DFT results

Q: What does rev-vdW-DF2 give for hexagonal silicon carbide (space group P6_3/mmc, no. 194)?
A: The cell volume V (Z = 2) is 58.13 Å³ and the volume per atom is 14.53 Å³.

Task: estimate the r2SCAN+U result for hexagonal Na2FeAlMo2O10 (space group P-6m2, no. 187).
Answer: cell volume V (Z = 4) 842.9 Å³

Task: estimate the PET-OMAD-S (machine-learned potential) result for cubic Ta4GeC3 (space group P-43m, no. 215).
Answer: cell volume V 127.1 Å³, number of formula units Z 1 and volume per atom 15.89 Å³

Q: What does DFT-LDA give for tetragonal WCuAl4 intermetallic (space group I4/mmm, no. 139)?
A: The cell volume V is 205.8 Å³ and the number of atoms in the cell is 12.

Task: estimate the HSE06 hybrid DFT result for orthorhombic SrSnO2 (strontium tin oxide) (space group Pmmn, no. 59).
Answer: cell volume V (8 atoms) 172.3 Å³ and volume per atom 21.54 Å³

Task: estimate the DFT (PBEsol) result for tetragonal ScVAu4 intermetallic (space group P4/mmm, no. 123).
Answer: cell volume V (Z = 1) 100.9 Å³

Task: estimate the r2SCAN meta-GGA result for tetragonal BaScIn2 intermetallic (space group P4/mmm, no. 123).
Answer: cell volume V 117.3 Å³ and number of atoms in the cell 4

Task: estimate the r2SCAN meta-GGA result for LaLuSc2O6 (space group Pmn21).
Answer: cell volume V 252.8 Å³ and number of atoms in the cell 20

Q: What does r2SCAN meta-GGA give for orthorhombic La2NiRhSi4 (lanthanum nickel rhodium silicide) (space group Amm2, no. 38)?
A: The cell volume V (Z = 2) is 297.6 Å³.

Task: estimate the r2SCAN meta-GGA result for monoclinic MgHf4O9 (magnesium hafnium oxide) (space group C2/m, no. 12).
Answer: cell volume V 648.5 Å³ and number of atoms in the cell 56

Task: estimate the r2SCAN meta-GGA result for tetragonal Au2MgZnAs2 (gold magnesium zinc arsenide) (space group P-4m2, no. 115) (remark: doubtful: it relaxed to a cell whose proportions differ from the given one's by over 8%).
Answer: cell volume V 119.0 Å³, number of formula units Z 1 and volume per atom 19.83 Å³

Task: estimate the r2SCAN+U result for monoclinic AgCuZnF6 (silver copper zinc fluoride) (space group C2/c, no. 15).
Answer: cell volume V 457.6 Å³ and number of formula units Z 4